Within r²SCAN, Fe<sub>7</sub>As (C2/m, no. 12) is found to have a cell volume (Z = 2) of 192.8 Å³.
hcp titanium was studied in SCAN, where its cell volume (2 atoms) equals 34.37 Å³.
In<sub>2</sub>Al<sub>4</sub>P<sub>3</sub>Sb<sub>3</sub> (P3m1, no. 156) was studied in GGA-PBEsol, where its cell volume equals 314.7 Å³ and its number of formula units Z equals 1.
Ir<sub>2</sub>PtAl<sub>3</sub> (Cmmm, no. 65) was studied in HSE, where its cell volume equals 164.2 Å³ and its number of atoms in the cell equals 12.
Within GGA-PBE, Mo<sub>7</sub>P (Pm-3, no. 200) is found to have a cell volume (8 atoms) of 122.6 Å³.
Within GGA-PBE, PdO<sub>2</sub> (palladium dioxide) (P4<sub>2</sub>/mnm, no. 136) is found to have a cell volume of 67.59 Å³, a number of atoms in the cell of 6 and a volume per atom of 11.27 Å³.
TaAl2 (P6/mmm) was studied in SevenNet-l3i5 (machine-learned potential), where its cell volume equals 48.32 Å³, its number of atoms in the cell equals 3 and its volume per atom equals 16.11 Å³.
GaP (gallium phosphide) was studied in CHGNet 0.3.0+D3(BJ) (machine-learned potential), where its cell volume (Z = 4) equals 161.2 Å³ and its volume per atom equals 20.15 Å³.
Within r²SCAN, ThPdSn (F-43m) is found to have a cell volume (Z = 4) of 311.5 Å³ and a volume per atom of 25.96 Å³.
Within PET-MAD-S 1.6 (machine-learned potential), SnGe<sub>8</sub>C (R3m, no. 160) is found to have a cell volume (hexagonal axes, Z = 3) of 654.6 Å³.
Within HSE, CuCd<sub>2</sub>GaS<sub>4</sub> (I-4, no. 82) is found to have a cell volume of 351.8 Å³ and a number of formula units Z of 2.
Within B1WC, Sr<sub>4</sub>AsSbBr<sub>2</sub> (P2/m, no. 10) is found to have a cell volume of 271.2 Å³, a number of atoms in the cell of 8 and a volume per atom of 33.91 Å³.